DFT results

At the Boltzmann equation in the hybrid HSE06, with W's mass set to 96 level, ordered W0.5Mo0.5O2 (space group P-1) (temperature: 300, mass of: W, mass: 96.0) (remark: without scattering by spins) shows a lattice thermal conductivity along the b axis at room temperature from the Boltzmann transport equation in HSE06 with the atomic mass of one element changed of 32.62 W/m·K and a lattice thermal conductivity along the c axis at room temperature (BTE, HSE06) with the atomic mass of one element altered of 40.48 W/m·K.
According to Boltzmann equation in the hybrid HSE06, with Mn's mass set to 24.3, MgMnGe2O6 (space group C2/c) (temperature: 300, mass of: Mn, mass: 24.3) (remark: without scattering by spins) has a lattice thermal conductivity along the b axis at room temperature from the Boltzmann transport equation in HSE06 with the atomic mass of one element changed of 5.57 W/m·K and a lattice thermal conductivity along the c axis at room temperature (BTE, HSE06) with the atomic mass of one element altered of 8.79 W/m·K.